Formula	Symmetry	Method	Average energy of a set of vacancies [eV]
LaZn2Al2	I4/mmm	r2SCAN	1.86
MnP-type NiSi	Pnma	r2SCAN	1.41
SrZn₄Ge₃	P4/mmm, #123	r2SCAN	0.47
TmLu₃Al₈	Pmmm, #47	r2SCAN	1.66